Cs2LiTiSb2 (Ibam) was studied in r²SCAN+rVV10, where its electron mass (along c) equals 0.47 m_e, its electron mass (along b) equals 4.1 m_e and its electron mass (along a) equals 5.6 m_e.